First-principles data

| formula | space group | theory | result |
|---|---|---|---|
| CdBi₂O₄ | I4₁/amd | r²SCAN | nearest-neighbour bond length d(Bi–O) 2.06 Å; nearest-neighbour bond length d(Cd–O) 2.25 Å |
| AuPd₂Y₃ | P2₁/m | r²SCAN | nearest-neighbour bond length d(Y–Pd) 2.90 Å; nearest-neighbour bond length d(Pd–Au) 2.92 Å; nearest-neighbour Pd–Pd distance 2.92 Å; nearest-neighbour bond length d(Y–Au) 2.95 Å |
| In₆Rh₅Ni | P2/m | r²SCAN | nearest-neighbour bond length d(Rh–In) 2.75 Å; nearest-neighbour bond length d(Ni–In) 2.76 Å |
| NiSr₃As₂ | Pnma | r2SCAN+rVV10 | nearest-neighbour bond length d(Ni–As) 2.54 Å; nearest-neighbour bond length d(Sr–Ni) 3.00 Å; nearest-neighbour bond length d(Sr–As) 3.07 Å |